First-principles data

galena (PbS) [Fm-3m]
functional: PET-OMAD-S (machine-learned potential)
volume of the conventional unit cell (Z = 4): 205.9 Å³

TiNi2Si3 (titanium nickel silicide) [I4/mmm]
functional: GGA-PBEsol
volume of the conventional unit cell: 316.6 Å³
number of atoms in the cell: 24

NbCo2B4 [Immm]
functional: GGA-PBEsol
volume of the conventional unit cell: 116.1 Å³
number of atoms in the cell: 14
volume per atom: 8.293 Å³

Li2CdSnTe3Se [Cm]
functional: GGA-PBEsol
volume of the conventional unit cell (Z = 2): 482.2 Å³

LiAgVF6 [P312]
functional: CHGNet 0.3.0 (machine-learned potential)
volume of the conventional unit cell (Z = 1): 117.0 Å³

Al6As5Sb [P3m1]
functional: GGA-PBEsol
remark: doubtful: two programs disagree under PBEsol
volume of the conventional unit cell (Z = 1): 285.9 Å³

B2C17N5 [Cm]
functional: r2SCAN+rVV10
volume of the conventional unit cell: 417.6 Å³
number of atoms in the cell: 48
volume per atom: 8.700 Å³

Ti-Pd compound TiPd3 [I4/mmm]
functional: r²SCAN
volume of the conventional unit cell (8 atoms): 119.6 Å³

Dy2CoGeSi3 [Cmcm]
functional: GGA-PBE
volume of the conventional unit cell: 528.1 Å³
number of atoms in the cell: 28

H5NBr2 [Imm2]
functional: r2SCAN+D3(BJ)
volume of the conventional unit cell (16 atoms): 252.2 Å³

Sn2Si5C [Cmm2]
functional: r²SCAN
volume of the conventional unit cell: 326.0 Å³
number of formula units Z: 2

ScVSb (scandium vanadium antimonide) [Pnma]
functional: GGA-PBEsol
volume of the conventional unit cell: 226.2 Å³
number of formula units Z: 4
volume per atom: 18.85 Å³

CsBr3 [P-1]
functional: HSE
volume of the conventional unit cell (8 atoms): 402.8 Å³
volume per atom: 50.34 Å³

Sc4AsP2Te [Cmmm]
functional: GGA-PBEsol
volume of the conventional unit cell (Z = 2): 320.7 Å³

Y2W2O7 (yttrium tungsten oxide) [C2/m]
functional: r2SCAN+U
volume of the conventional unit cell: 547.4 Å³
number of formula units Z: 4

Hf4ZnGa [P4/mcc]
functional: GGA-PBEsol
volume of the conventional unit cell: 227.4 Å³
number of formula units Z: 2

LaPdAs2 (lanthanum palladium arsenide) [R-3m]
functional: PET-MAD-S 1.6 (machine-learned potential)
remark: doubtful: it relaxed to a cell whose proportions differ from the given one's by over 8%
volume of the conventional unit cell (hexagonal axes, Z = 3): 255.2 Å³

ordered Mg0.25Zn0.75O [Cc]
functional: GGA-PBEsol
volume of the conventional unit cell: 379.3 Å³
number of atoms in the cell: 32
volume per atom: 11.85 Å³

MoWGe2Si2 [Cmmm]
functional: WC
volume of the conventional unit cell: 170.6 Å³
number of atoms in the cell: 12
volume per atom: 14.22 Å³

NH4InBr3 [P-1]
functional: r2SCAN+rVV10
volume of the conventional unit cell (36 atoms): 744.8 Å³

Ba-Au-Ga compound BaAu2Ga2 [I4/mmm]
functional: r²SCAN
volume of the conventional unit cell: 232.0 Å³
number of formula units Z: 2
volume per atom: 23.20 Å³

ordered Fe3Sb1.5As0.5 [P63/m]
functional: r²SCAN
volume of the conventional unit cell (20 atoms): 348.4 Å³

Zr-Pt-Ga compound ZrPt9Ga2 [P4/mmm]
functional: r²SCAN
volume of the conventional unit cell: 184.7 Å³
number of formula units Z: 1

ZrNb2N3 (zirconium niobium nitride) [P-3m1]
functional: optB88-vdW
volume of the conventional unit cell: 67.44 Å³
number of atoms in the cell: 6